At the r2SCAN + spin-orbit coupling level, brownmillerite barium indium oxide shows a undoped carriers of each sign (900 K) of 7.7e+15 per cm³.
According to HSE06, interstitial O in BaMoO6Se in #14 has a transition level above valence band (+2/+1) of 0.69 eV, a transition level below conduction band (+2/+1) of 3.73 eV, a transition level above valence band (+1/0) of 1.30 eV, a transition level below conduction band (+1/0) of 3.12 eV, a transition level above valence band (0/-2) of 2.52 eV and a transition level below conduction band (0/-2) of 1.90 eV.
At the optB86b-vdW level, Mg4CsSbTe3 in #4 shows a formation energy of -0.8 eV per atom.
According to r2SCAN+rVV10, hexagonal La (0001) grown on monoclinic Lu2SiO5 (10-1) has a shortest distance across of 2.43 Å and an interface dipole of 0.0873 eV.
At the r²SCAN level, Al5Ag3Ac2 in #99 shows a phonon-limited resistivity at 300 K along the best direction in r2SCAN of 21.60 μΩ cm, a ratio of the highest to the lowest resistivity by direction in r2SCAN of 1.85, a phonon-limited resistivity at 77 K by Ziman's formula in r2SCAN of 4.69 μΩ cm, a rise of the phonon-limited resistivity with temperature at 300 K in r2SCAN of 0.356 % per K, a Drude lifetime of the electrons at 300 K in r2SCAN of 9.7 fs and a plasma energy in r2SCAN of 4.45 eV.
At the r²SCAN level, SnGa2Co2 in #164 shows a bulk modulus of 126 GPa.
At the r²SCAN level, Be2Rb3F8 in #166 shows a states at the Fermi level of 1.01 per eV per atom.
According to r2SCAN+U, Co2CaO4 in #62 has a field gradient Vzz (Ca) of 2.42 ×10²¹ V/m², a field gradient's asymmetry (Ca) of 0.85, a quadrupole coupling size (Ca) of 2.39 MHz and a highest NQR line (Ca) of 0.472 MHz.
According to r²SCAN, AlFeV6 in #200 has a log moment slope with log volume of 4.59 and a hydrostatic bulk modulus of 170 GPa.
At the r2SCAN + spin-orbit coupling level, Sn2CuTeS3 in #166 shows a valence spin splitting of 0.00 meV, a valence spin splitting coefficient α of 0.00 eV Å, a conduction spin splitting of 0.00 meV and a conduction spin splitting coefficient α of 0.00 eV Å.
According to r2SCAN+rVV10, AlCdSbS in #160 (evaluated at temperature T = 600 K) has a lattice thermal conductivity within one 100 nm grain (a) of 2.8 W/(m K), a lattice thermal conductivity within one 100 nm grain (b) of 2.8 W/(m K) and a lattice thermal conductivity within one 100 nm grain (c) of 1.9 W/(m K).
At the HSE06 level, ZnFeGeO4 in P4122 shows a sizes of the largest moments within atomic spheres (Fe) of 3.49 μB.